First-principles data

crystal & symmetry & functional & r2SCAN (∂p/∂T)_V at 300 K [MPa/K] \\
\hline
Al₃B₄N & Cm, no. 8 & r²SCAN & 2.98 \\
Th₃Si₂ & P4/mbm, no. 127 & r²SCAN & 2.19 \\